| Compound | Theory | Ideal work of separation (W_sep) [J m-2] | Smallest cross-interface atomic separation [Å] | Interface dipole (ID) [eV] |
|---|---|---|---|---|
| CaIn2P2(0001) covered by SrF2(111) | r²SCAN+rVV10 | 0.394 | 3.32 | -0.310 |